Calculated properties

r²SCAN gives Sc3Hf2TaN6 (space group C2/m) a modulus of elasticity in shear of 182 GPa, a Young's modulus E of 441 GPa, a Poisson coefficient of 0.21, a mass density of 9.32 g/cm³, a bulk modulus −V(∂P/∂V) of 255 GPa and a universal anisotropy of 0.07.

r2SCAN + SOC predicts that holes in orthorhombic LaGaO3 (space group Pnma) has an absolute Seebeck coefficient S(T = 600 K) at doping level N = 1e+18 cm⁻³ of 839 uV/K, an absolute Seebeck coefficient S(T = 600 K) at doping level N = 1e+19 cm⁻³ of 641 uV/K, an absolute Seebeck coefficient S(T = 600 K) at doping level N = 1e+20 cm⁻³ of 443 uV/K and an absolute Seebeck coefficient S(T = 600 K) at doping level N = 1e+21 cm⁻³ of 246 uV/K.

r²SCAN gives BaPdSn2 (space group Cmcm) a bare plasma frequency ωpl of 4.23 eV, a √⟨v_F²⟩ of 6.14 ×10⁵ m/s, a product of electrical resistivity ρ and carrier mean free path λ of 17.7 ×10⁻¹⁶ Ω m², a minimum plasma frequency of 2.91 eV, a maximum plasma frequency of 5.05 eV and a product of resistivity and electron mean free path along the most favourable axis of 12.4 ×10⁻¹⁶ Ω m².

r²SCAN gives Ag3GaLa6 (space group P2_1/m) a g(EF) of 0.83 per eV per atom.

r2SCAN+rVV10 with HSE06 band edges gives a Br_Se center in Se5Te (space group C2) (multiplicity 4, Wyckoff letter c, fractional position 0.11, 0.61, 0.34) a zero-phonon line for hole capture in charge state 0 of 0.71 eV, a structural relaxation energy after a defect of charge 0 captures a hole of 0.36 eV, a mean phonon energy ħω for hole capture at q = 0 of 8 meV, a lower bound on the electron–phonon coupling strength (Huang–Rhys S) for hole capture at defect charge 0 of 44.2, a classical nonradiative hole-trapping barrier (defect charge 0 before capture) of 0.09 eV and an emission peak energy for radiative hole capture in charge state 0 of 0.35 eV.

r2SCAN+rVV10 predicts that AgCs4CuP2 (space group C2/m) has an E_hull of 2 meV/atom, a cohesive energy of 2.62 eV atom⁻¹ and a mass density of 4.84 g/cm³.

PBEsol gives BaCa2Ga4 (space group Immm) a formation energy per atom of -0.45 eV atom⁻¹.

HSE12 predicts that SrMgSn3 (space group I-4m2) has a min. optical phonon freq. at Γ (imag. as negative) of 42.73 cm⁻¹.

SCAN+rVV10 predicts that Ba4CdO5 (space group I4/m) (on the lattice of Ba4SrO5) has a calculated direct band gap of 2.376 eV.

r2SCAN+rVV10 gives C9H6N12S4Zn4 (space group R3m) a vibrational contribution to the free energy at 50 K of 147 meV/atom, a vibrational contribution to the free energy at 100 K of 145 meV/atom, a vibrational contribution to the free energy at 200 K of 136 meV/atom, a vibrational contribution to the free energy at 298 K of 122 meV/atom, a vibrational contribution to the free energy at 600 K of 51 meV/atom and a vibrational contribution to the free energy at 1000 K of -86 meV/atom.

r²SCAN predicts that CoNiSc2 (space group P4/mmm) has a Sc 3d PDOS per atom integrated over occupied states of 2.0, a band center ε_3d − EF of occupied Sc states of -2.01 eV, a Co 3d PDOS per atom integrated over occupied states of 7.9, a band center ε_3d − EF of occupied Co states of -1.95 eV, a Ni 3d PDOS per atom integrated over occupied states of 8.8 and a band center ε_3d − EF of occupied Ni states of -2.24 eV.

r²SCAN predicts that a Cl_O center in WO3 glass (mean across sites) (remark: the same calculation in HSE06 failed its lab check; a learned potential made the glass) has a transition level ε(+1/0) measured from the VBM of 2.51 eV, an acceptor ionization energy (0/−1) of 2.71 eV and a transition level ε(+1/−1) measured from the VBM of 2.61 eV.

r²SCAN predicts that MnFe5Al6 (space group Cmmm) (remark: metallic, and in good metals electrons carry most of the heat) has a carrier thermal conductivity LσT at 300 K calculated with PBEsol of 17 W/(m·K), a K/G of 1.95, a compressional wave velocity of 6.51 km/s, a transverse sound velocity of 3.59 km/s, an average acoustic velocity of 4.00 km/s, a TD of 507 K and a minimum phonon thermal conductivity of 1.4 W/(m·K).

r²SCAN gives Cr7Nb5O24 (space group Cmm2) (remark: the magnetic order is undecided) a maximum local magnetic moment of 2.35 Bohr magnetons, a spontaneous magnetization of 0.58 T, a modulus of the electron spin polarization P(EF) of 100 % and a FM stabilisation energy against the most favourable competing order of 2 meV per magnetic atom.

HSE06 predicts that LaO12Y7 (space group C2/c) has a calculated direct band gap of 5.64 eV, a mass density of 5.20 g/cm³ and a decomposition energy ΔEd (compound minus competing phases) of 13 meV/atom.

r²SCAN gives CoFe2Ni5 (space group Pbam) a closest Fe–Co contact distance of 2.46 Å and a smallest nickel–nickel separation d_min of 2.47 Å.

WC predicts that AsGa3P2 (space group P3m1) ((0001) biaxial strain, ε = -2.25%) has an energy relative to the unstrained structure of 12.94 meV/atom and an avg. in-plane stress (+ = tension) of -4.443 GPa.

r²SCAN gives AgLa2Pd3Sn4 (space group P-4m2) a Fermi-level DOS including spin-orbit effects of 0.44 per eV per atom.

r²SCAN predicts that Pd2Au (space group Immm) has an unscreened free-electron (Drude) plasma energy of 6.11 eV, a smallest principal Drude plasma energy ħω_p of 5.87 eV, a plasmonic quality factor −ε1/ε2 at 633 nm of 0.61, an opaque-surface solar absorptance α_sol of 31 %, a VLT (10 nm film) of 26 % and a width of the hyperbolic region of 0.00 eV.

r²SCAN predicts that H2PSeU2 (space group P-3m1) has an E_hull of 0.0 meV/atom, a cohesive energy of 4.73 eV atom⁻¹, a mass density of 9.71 g/cm³ and a spin-orbit-corrected formation energy per atom of -1.138 eV atom⁻¹.

r2SCAN+rVV10 shifted to the HSE06 gap gives Rb8OBr3Cl3 (space group R-3m) a static refractive index n(0) of 1.55, an electronic part of the relative permittivity (εel) of 2.40, a refractive index at 589 nm of 1.58, an optical birefringence (λ → ∞) of 0.003, a 589 nm birefringence of 0.003 and an Abbe value of 21.

r2SCAN+rVV10 with HSE06 band edges gives Mg on Al's site in Ag2GaAlSe4 (space group I-4) (in the growth that favours it most) (remark: further charges may be stable) an energy of defect formation with the Fermi level at the gap centre of 0.31 eV.

r2SCAN+rVV10 predicts that As19CrTc9Te (space group Pm) has a maximum local magnetic moment of 2.21 Bohr magnetons, a spontaneous magnetization of 0.13 T, a modulus of the electron spin polarization P(EF) of 57 % and a FM stabilisation energy against the most favourable competing order of -16 meV per magnetic atom.

r²SCAN gives Be2P4SiSn (space group I-4) a Δa/a0 in percent at a ΔV/V0 of 1% of 0.34 and a % change in c per 1% change in cell volume of 0.33.